Calculated properties

| Compound | Method | Remark | Vibrational entropy at 300 K [k_B per atom] | Zero-point energy (ZPE) [meV/atom] |
|---|---|---|---|---|
| amorphous hafnium aluminum titanium oxide (Hf<sub>0.67</sub>Al<sub>0.22</sub>Ti<sub>0.11</sub>O<sub>1.89</sub>) | r2SCAN+rVV10 | a learned potential made the glass | 2.21 | 73.1 |
| Fe-B-Cr-Co glass (14 at.% B, 10 at.% Cr and 5 at.% Co, balance Fe) | DFT (r2SCAN) | a learned potential made the glass | 3.21 | 44.3 |
| amorphous aluminum niobium magnesium hafnium oxide (Al<sub>0.38</sub>Nb<sub>0.3</sub>Mg<sub>0.18</sub>Hf<sub>0.14</sub>O<sub>1.78</sub>) | r2SCAN+rVV10 | a learned potential made the glass | 2.04 | 78.1 |
| amorphous SiAlON (22.2 at.% Si, 14.8 at.% Al, 56.1 at.% O and 6.9 at.% N) | r2SCAN+rVV10 | a learned potential made the glass | 1.62 | 100 |